Compound & Space group & Method & Optimized power factor S²σ for electron doping (directional mean, model calibrated on full matrix elements) [μW/(cm K²)] \\
\hline
Na2CuP & Cmcm & a model fitted to full electron-phonon transport (PBEsol, on bands fitted to HSE06's) & 7.1 \\